| Compound | Space group | Theory | Result |
|---|---|---|---|
| Sc2OsB | #166 | r2SCAN | crystallographic density Dx 7.70 g/cc; cohesive energy per atom 5.56 eV atom⁻¹; density of states at the Fermi level 0.41 per eV per atom |
| LuB | #225 | r2SCAN | crystallographic density Dx 9.00 g/cc; energy relative to competing phases 755 meV atom⁻¹; cohesive energy per atom 5.08 eV atom⁻¹; density of states at the Fermi level 0.85 per eV per atom |